First-principles data

| formula | space group | method | volume of the unit cell (hexagonal axes) [Å³] | number of formula units Z | volume per atom [Å³] |
|---|---|---|---|---|---|
| Ga₂In₃N₅ | R3m | PET-OMAD-S (machine-learned potential) | 415.7 | 3 | 13.86 |